When triclinic C$_2$H$_6$MnO$_6$P$_2$ [No. 2] is calculated with r²SCAN+rVV10 shifted to the HSE06 gap, the absorption threshold for vertical transitions at α = 1 μm⁻¹ is 6.95 eV, the calculated offset of the absorption onset above the band gap is 1.31 eV, the absorption threshold for vertical transitions at α = 10 μm⁻¹ is 8.30 eV, the absorption coefficient at 589 nm from direct transitions is 0.00 per μm and the maximum theoretical PV efficiency for a 0.5-micrometer-thick absorber (direct absorption only) is 0.0 %. We ran PBEsol on a neutral vacancy on the Ga sublattice in rhombohedral TlGaF$_6$ [No. 148] (32-atom simulation cell) and found that its total spin magnetic moment of the cell is 3 μ_B and its highest spin moment of any atom is 0.489 μ_B. When orthorhombic SrCaMgSbAs [No. 36] is calculated with r²SCAN+rVV10, the vibrational free energy at 50 K is 27 meV/atom, the vibrational free energy at 100 K is 22 meV/atom, the vibrational free energy at 200 K is 1 meV/atom, the vibrational free energy at 298 K is -32 meV/atom, the vibrational free energy at 600 K is -176 meV/atom and the vibrational free energy at 1000 K is -426 meV/atom. When Fe3Ni8 [C2/m] is calculated with r2SCAN, the formation energy from the elements is -0.10 eV atom⁻¹.